According to r2SCAN+rVV10, tetragonal CdI₂ in I4̄2d, #122 has a unit cell volume (12 atoms) of 486.5 Å³. At the rSCAN level, cubic NbTi in Pm3̄m, #221 shows a unit cell volume of 34.69 Å³, a number of formula units Z of 1 and a volume per atom of 17.35 Å³. At the r2SCAN level, tetragonal Ta₂Ru in I4/mmm, #139 shows a unit cell volume (Z = 2) of 98.80 Å³ and a volume per atom of 16.47 Å³. At the r2SCAN level, HfZrAl4 in F-43m shows a unit cell volume of 416.2 Å³, a number of atoms in the cell of 24 and a volume per atom of 17.34 Å³.